Simulation summary

Q: What does r2SCAN with HSE06's shift give for a-Se-As (30 at.% As, balance Se) (remark: a learned potential made the glass; this method failed a lab check: Tauc gap, between like materials)?
A: The theoretical Tauc band gap is 1.497 eV.

Q: What does r2SCAN with HSE06's shift give for amorphous Hf61Al24Ti10La5 oxide (remark: a learned potential made the glass)?
A: The theoretical Tauc band gap is 4.491 eV and the n(633 nm) is 2.026.

Task: estimate the r2SCAN with HSE06's shift result for a-Sb₀.₅₉Te₀.₂₈Si₀.₀₈Se₀.₀₅ (remark: a learned potential made the glass; this method failed a lab check: Tauc gap, between like materials).
Answer: theoretical Tauc band gap 0.390 eV

Q: What does r2SCAN with HSE06's shift give for amorphous silicon yttrium oxynitride (Y/(Si+Y) = 0.38, N/(N+O) = 0.37) (remark: a learned potential made the glass)?
A: The theoretical Tauc band gap is 4.753 eV and the n(633 nm) is 1.910.

Task: estimate the r2SCAN with HSE06's shift result for a-Si₀.₇₉B₀.₂₁O₁.₉ (remark: a learned potential made the glass).
Answer: theoretical Tauc band gap 8.288 eV and n(633 nm) 1.465